Simulation summary

DFT-r2SCAN gives MgRh2ZnGa2 (P-3m1) an electrons per atom (filled shells, Ga 4p) of 2.6 and a band centre from the Fermi level (filled shells, Ga 4p) of -3.78 eV.

DFT-r2SCAN predicts that Ba2PtGe (Amm2) has an electrons per atom (filled shells, Ge 4p) of 3.8 and a band centre from the Fermi level (filled shells, Ge 4p) of -2.01 eV.

DFT-r2SCAN gives Ba2PdTaO6 (Fm-3m) an electrons per atom (filled shells, O 2p) of 5.1 and a band centre from the Fermi level (filled shells, O 2p) of -3.54 eV.

DFT-r2SCAN predicts that La3Cu3Ga (Cmcm) has an electrons per atom (filled shells, La 5d) of 2.3, a band centre from the Fermi level (filled shells, La 5d) of -1.81 eV, an electrons per atom (filled shells, La 4f) of 0.2, a band centre from the Fermi level (filled shells, La 4f) of -1.48 eV, an electrons per atom (filled shells, Cu 3d) of 9.7 and a band centre from the Fermi level (filled shells, Cu 3d) of -3.27 eV.

DFT-r2SCAN predicts that La2CuZnAl6 (P4mm) has an electrons per atom (filled shells, Zn 3d) of 9.9, a band centre from the Fermi level (filled shells, Zn 3d) of -7.90 eV, an electrons per atom (filled shells, Al 3p) of 2.2 and a band centre from the Fermi level (filled shells, Al 3p) of -3.11 eV.

DFT-r2SCAN gives Zr2B (C2/m) an electrons per atom (filled shells, Zr 4d) of 3.0, a band centre from the Fermi level (filled shells, Zr 4d) of -1.69 eV, an electrons per atom (filled shells, B 2p) of 2.6 and a band centre from the Fermi level (filled shells, B 2p) of -2.71 eV.

DFT-r2SCAN predicts that NbWMoMn (F-43m) has an electrons per atom (filled shells, Mn 3d) of 5.9 and a band centre from the Fermi level (filled shells, Mn 3d) of -2.01 eV.

DFT-r2SCAN predicts that Y2NiRh3Ga4 (P-4m2) has an electrons per atom (filled shells, Y 4d) of 1.8, a band centre from the Fermi level (filled shells, Y 4d) of -2.73 eV, an electrons per atom (filled shells, Ni 3d) of 8.9, a band centre from the Fermi level (filled shells, Ni 3d) of -1.93 eV, an electrons per atom (filled shells, Rh 4d) of 8.4 and a band centre from the Fermi level (filled shells, Rh 4d) of -2.71 eV.

r2SCAN+rVV10 predicts that Na3TlAs2 (Ibam) has an electrons per atom (filled shells, Tl 6s) of 1.4, a band centre from the valence band top (filled shells, Tl 6s) of -6.28 eV, an electrons per atom (filled shells, Tl 6p) of 1.6, an electrons per atom (filled shells, As 4s) of 1.7, a band centre from the valence band top (filled shells, As 4s) of -9.34 eV and an electrons per atom (filled shells, As 4p) of 4.2.

DFT-r2SCAN gives Ca2PuZrN4 (P2/m) an electrons per atom (filled shells, Pu 6d) of 1.7, a band centre from the valence band top (filled shells, Pu 6d) of -3.18 eV, an electrons per atom (filled shells, Pu 5f) of 4.9, a band centre from the valence band top (filled shells, Pu 5f) of -1.13 eV, an electrons per atom (filled shells, Zr 4d) of 2.1 and a band centre from the valence band top (filled shells, Zr 4d) of -3.02 eV.

DFT-r2SCAN gives Pd12Au6Sn (R-3) an electrons per atom (filled shells, Pd 4d) of 9.4, a band centre from the Fermi level (filled shells, Pd 4d) of -2.24 eV, an electrons per atom (filled shells, Au 5d) of 9.7, a band centre from the Fermi level (filled shells, Au 5d) of -4.01 eV, an electrons per atom (filled shells, Sn 5s) of 1.3 and a band centre from the Fermi level (filled shells, Sn 5s) of -8.28 eV.

r2SCAN+rVV10 gives Gd2SnI2 (P-3m1) an electrons per atom (filled shells, Sn 5p) of 3.2, a band centre from the valence band top (filled shells, Sn 5p) of -1.25 eV, an electrons per atom (filled shells, I 5p) of 5.3 and a band centre from the valence band top (filled shells, I 5p) of -3.84 eV.

DFT-r2SCAN predicts that Rb2LiInF6 (Fm-3m) has an electrons per atom (filled shells, Rb 4p) of 5.9, a band centre from the valence band top (filled shells, Rb 4p) of -6.37 eV, an electrons per atom (filled shells, In 5s) of 0.4, a band centre from the valence band top (filled shells, In 5s) of -3.63 eV, an electrons per atom (filled shells, In 5p) of 0.6 and a band centre from the valence band top (filled shells, In 5p) of -2.25 eV.

DFT-r2SCAN predicts that Y2Co2IrB6 (Cmmm) has an electrons per atom (filled shells, Y 4d) of 2.0, a band centre from the Fermi level (filled shells, Y 4d) of -3.55 eV, an electrons per atom (filled shells, Co 3d) of 7.8, a band centre from the Fermi level (filled shells, Co 3d) of -1.74 eV, an electrons per atom (filled shells, Ir 5d) of 7.8 and a band centre from the Fermi level (filled shells, Ir 5d) of -3.27 eV.

r2SCAN+rVV10 predicts that C3H5ClN4O4 (P21/c) has an electrons per atom (filled shells, C 2p) of 2.3, a band centre from the valence band top (filled shells, C 2p) of -5.29 eV, an electrons per atom (filled shells, H 1s) of 0.6, a band centre from the valence band top (filled shells, H 1s) of -5.58 eV, an electrons per atom (filled shells, O 2p) of 4.3 and a band centre from the valence band top (filled shells, O 2p) of -4.32 eV.

DFT-r2SCAN gives TiNiP2 (Pnma) an electrons per atom (filled shells, Ti 3d) of 3.1, a band centre from the Fermi level (filled shells, Ti 3d) of -2.35 eV, an electrons per atom (filled shells, Ni 3d) of 8.8, a band centre from the Fermi level (filled shells, Ni 3d) of -2.57 eV, an electrons per atom (filled shells, P 3p) of 3.7 and a band centre from the Fermi level (filled shells, P 3p) of -4.12 eV.